r²SCAN gives monoclinic Cs₃Sr₂PaO₆ (No. 12) a formation energy of -2.75 eV/atom.
r²SCAN gives Mg3Au2 (I4/mmm) a formation energy of -0.51 eV/atom.
PBEsol gives tetragonal NiCu₄Al₅ (No. 123) a formation energy of -0.29 eV/atom.
SevenNet-0 (machine-learned potential) gives monoclinic HfTiMo₂Si₈ (No. 3) a formation energy of -0.54 eV/atom.
PBEsol gives monoclinic MgTa₅O₁₂ (No. 5) a formation energy of -2.63 eV/atom.
r²SCAN gives tetragonal TlCu₂TeSe (No. 107) a formation energy of -0.27 eV/atom.
r²SCAN predicts that tetragonal Pd₃Cu₄Ag (No. 139) has a formation energy of -0.10 eV/atom.
LDA predicts that Sn2Si3Ge3 (Cm) has a formation energy of 0.06 eV/atom.